According to HSE06 + SOC, Bi3InSe6 (R3m) has an intrinsic Seebeck coefficient at 300 K with DOS scattering of -323 μV K⁻¹, an intrinsic Seebeck coefficient at 600 K with DOS scattering of -223 μV K⁻¹ and an intrinsic Seebeck coefficient at 900 K with DOS scattering of -189 μV K⁻¹.
At the r²SCAN + SOC level, CaAg6F8 (R-3) (remark: The undoped crystal's own electrons and holes change the coefficient by 10 μV/K or more up to 10¹⁸ per cm³ at 600 K and up to 10¹⁹ at 900 K, and the second set's often at heavier doping and lower temperature too. Those values, of which some even have their sign reversed, hang on the gap, and on giving electrons and holes the same relaxation time. r2SCAN usually makes a gap too narrow. HSE06 gives these bands a gap of 2.36 eV; The holes are so heavy that they may hop rather than move in bands, which the calculation assumes) shows an intrinsic Seebeck coefficient at 600 K with DOS scattering of -825 μV K⁻¹ and an intrinsic Seebeck coefficient at 900 K with DOS scattering of -536 μV K⁻¹.
According to r²SCAN + SOC, MoO8V2 (No. 35) (remark: The undoped crystal's own electrons and holes change the coefficient by 10 μV/K or more up to 10¹⁸ per cm³ at 900 K, and the second set's often at heavier doping and lower temperature too. Those values hang on the gap, and on giving electrons and holes the same relaxation time. r2SCAN usually makes a gap too narrow. HSE06 gives these bands a gap of 2.12 eV) has an intrinsic Seebeck coefficient at 600 K with DOS scattering of -534 μV K⁻¹ and an intrinsic Seebeck coefficient at 900 K with DOS scattering of -323 μV K⁻¹.
According to r²SCAN + SOC, silver ditungstate (No. 2) has an intrinsic Seebeck coefficient at 900 K with DOS scattering of -887 μV K⁻¹.
According to r²SCAN + SOC, AgPtF5 (C2/c) (remark: The undoped crystal's own electrons and holes change the coefficient by 10 μV/K or more up to 10²⁰ per cm³ at 600 K and up to 10²¹ at 900 K, and the second set's often at heavier doping and lower temperature too. Those values, of which some even have their sign reversed, hang on the gap, and on giving electrons and holes the same relaxation time. r2SCAN usually makes a gap too narrow. HSE06 gives these bands a gap of 1.82 eV; The holes are so heavy that they may hop rather than move in bands, which the calculation assumes) has an intrinsic Seebeck coefficient at 300 K with DOS scattering of -643 μV K⁻¹, an intrinsic Seebeck coefficient at 600 K with DOS scattering of -547 μV K⁻¹ and an intrinsic Seebeck coefficient at 900 K with DOS scattering of -441 μV K⁻¹.
At the r²SCAN + SOC level, AgRhSe2 (R-3m) (remark: The undoped crystal's own electrons and holes change the coefficient by 10 μV/K or more up to 10¹⁸ per cm³ at 300 K, up to 10²⁰ at 600 K and up to 10²⁰ at 900 K, and the second set's often at heavier doping and lower temperature too. Those values, of which some even have their sign reversed, hang on the gap, and on giving electrons and holes the same relaxation time. r2SCAN usually makes a gap too narrow. HSE06 gives these bands a gap of 0.70 eV) shows an intrinsic Seebeck coefficient at 300 K with DOS scattering of -584 μV K⁻¹, an intrinsic Seebeck coefficient at 600 K with DOS scattering of -331 μV K⁻¹ and an intrinsic Seebeck coefficient at 900 K with DOS scattering of -247 μV K⁻¹.
At the HSE06 + SOC level, Ba2CaIn2As4 (C2/m) shows an intrinsic Seebeck coefficient at 600 K with DOS scattering of -602 μV K⁻¹ and an intrinsic Seebeck coefficient at 900 K with DOS scattering of -395 μV K⁻¹.
At the HSE06 + SOC level, GST124 (No. 160) shows an intrinsic Seebeck coefficient at 300 K with DOS scattering of -2 μV K⁻¹, an intrinsic Seebeck coefficient at 600 K with DOS scattering of -21 μV K⁻¹ and an intrinsic Seebeck coefficient at 900 K with DOS scattering of -16 μV K⁻¹.
At the r²SCAN + SOC level, Ni4Sb4TiZr2 (No. 121) (remark: The undoped crystal's own electrons and holes change the coefficient by 10 μV/K or more up to 10¹⁸ per cm³ at 600 K and up to 10¹⁹ at 900 K, and the second set's often at heavier doping and lower temperature too. Those values, of which some even have their sign reversed, hang on the gap, and on giving electrons and holes the same relaxation time. HSE06 gives these bands a gap of 0.69 eV) shows an intrinsic Seebeck coefficient at 300 K with DOS scattering of 142 μV K⁻¹, an intrinsic Seebeck coefficient at 600 K with DOS scattering of 108 μV K⁻¹ and an intrinsic Seebeck coefficient at 900 K with DOS scattering of 14 μV K⁻¹.
According to r²SCAN + SOC, Ag2BaO4 (No. 88) (remark: The undoped crystal's own electrons and holes change the coefficient by 10 μV/K or more up to 10¹⁹ per cm³ at 900 K, and the second set's often at heavier doping and lower temperature too. Those values hang on the gap, and on giving electrons and holes the same relaxation time. r2SCAN usually makes a gap too narrow; The holes are so heavy that they may hop rather than move in bands, which the calculation assumes) has an intrinsic Seebeck coefficient at 600 K with DOS scattering of -159 μV K⁻¹ and an intrinsic Seebeck coefficient at 900 K with DOS scattering of -245 μV K⁻¹.
At the r²SCAN + SOC level, Ba3S8Ta2 (No. 10) (remark: The undoped crystal's own electrons and holes change the coefficient by 10 μV/K or more up to 10¹⁸ per cm³ at 900 K, and the second set's often at heavier doping and lower temperature too. Those values hang on the gap, and on giving electrons and holes the same relaxation time. r2SCAN usually makes a gap too narrow. HSE06 gives these bands a gap of 1.36 eV) shows an intrinsic Seebeck coefficient at 600 K with DOS scattering of -596 μV K⁻¹ and an intrinsic Seebeck coefficient at 900 K with DOS scattering of -431 μV K⁻¹.
According to HSE06 + SOC, Ba2Bi4Ca3 (No. 14) has an intrinsic Seebeck coefficient at 300 K with DOS scattering of 31 μV K⁻¹, an intrinsic Seebeck coefficient at 600 K with DOS scattering of 178 μV K⁻¹ and an intrinsic Seebeck coefficient at 900 K with DOS scattering of 174 μV K⁻¹.
At the r²SCAN + SOC level, AgO6TeV (No. 163) (remark: The undoped crystal's own electrons and holes change the coefficient by 10 μV/K or more up to 10¹⁹ per cm³ at 300 K, up to 10²⁰ at 600 K and up to 10²¹ at 900 K, and the second set's often at heavier doping and lower temperature too. Those values, of which some even have their sign reversed, hang on the gap, and on giving electrons and holes the same relaxation time. r2SCAN usually makes a gap too narrow. HSE06 gives these bands a gap of 1.08 eV) shows an intrinsic Seebeck coefficient at 300 K with DOS scattering of -223 μV K⁻¹, an intrinsic Seebeck coefficient at 600 K with DOS scattering of -146 μV K⁻¹ and an intrinsic Seebeck coefficient at 900 K with DOS scattering of -119 μV K⁻¹.
At the HSE06 + SOC level, molybdenum trioxide (No. 129) shows an intrinsic Seebeck coefficient at 600 K with DOS scattering of -717 μV K⁻¹ and an intrinsic Seebeck coefficient at 900 K with DOS scattering of -499 μV K⁻¹.
According to HSE06 + SOC, MgHgTe2 (R3m) has an intrinsic Seebeck coefficient at 600 K with DOS scattering of -625 μV K⁻¹ and an intrinsic Seebeck coefficient at 900 K with DOS scattering of -416 μV K⁻¹.
At the r²SCAN + SOC level, PtSiZr (No. 62) (remark: The undoped crystal's own electrons and holes change the coefficient by 10 μV/K or more up to 10²¹ per cm³ at 300 K, up to 10²¹ at 600 K and up to 10²¹ at 900 K, and the second set's often at heavier doping and lower temperature too. Those values, of which some even have their sign reversed, hang on the overlap, and on giving electrons and holes the same relaxation time. HSE06 gives these bands no gap) shows an intrinsic Seebeck coefficient at 300 K with DOS scattering of -37 μV K⁻¹, an intrinsic Seebeck coefficient at 600 K with DOS scattering of -46 μV K⁻¹ and an intrinsic Seebeck coefficient at 900 K with DOS scattering of -41 μV K⁻¹.